{"formula": "Co6Zn3Sn2Pb", "sg": "Immm", "xc": "HSE", "remark": "doubtful: the cells may differ in a second way, such as a distortion that only some of them made, so their differences needn't come from the stated change", "net magnetic moment [μB per atom]": 0.84}
{"formula": "Al₂InLi₃S₆", "sg": "I4̄, No. 82", "xc": "GGA-PBEsol", "formation energy [eV per atom]": -1.18}
{"formula": "Fe₅Ni₃", "sg": "Cmmm, No. 65", "xc": "r2SCAN+DMFT at 600 K with a fixed double counting", "magnetic ions' share of the states at the poorer edge of the gap by DMFT, taken as 0 if there is no gap or a wide band sets it [%]": 0.00}
{"formula": "FLiNiO₄S", "sg": "P1̄, No. 2", "xc": "r2SCAN+U", "nearest neighbours (S–O) [Å]": 1.47, "nearest neighbours (Li–F) [Å]": 1.81, "nearest neighbours (Ni–F) [Å]": 1.96}